Simulation summary

PBEsol gives Ti₅TaC₆ [P3̄m1] a unit-cell volume of 121.1 Å³ and a number of formula units Z of 1.

PBEsol gives RhLaGe₃ [I4mm] a unit-cell volume (10 atoms) of 193.8 Å³.

PET-MAD-S 1.6+D3(BJ) (machine-learned potential) gives GaBNAs [P6̄m2] a unit-cell volume (4 atoms) of 64.26 Å³ and a volume per atom of 16.07 Å³.

r2SCAN gives Sr2InGa2 [C2/m] a unit-cell volume (Z = 4) of 566.4 Å³.

PET-MAD-S 1.6 (machine-learned potential) gives TiMoSi4 [Amm2] a unit-cell volume of 165.7 Å³ and a number of atoms in the cell of 12.

PET-OMAD-S (machine-learned potential) predicts that Hf₂C [Fd3̄m] has a unit-cell volume of 777.2 Å³ and a number of formula units Z of 16.

MACE-MPA-0 (machine-learned potential) gives PdPtSi₂ [Pmn2₁] a unit-cell volume of 119.6 Å³, a number of atoms in the cell of 8 and a volume per atom of 14.95 Å³.

r2SCAN predicts that Al₂Cu₉Ba [I4₁/amd] has a unit-cell volume of 710.4 Å³ and a number of atoms in the cell of 48.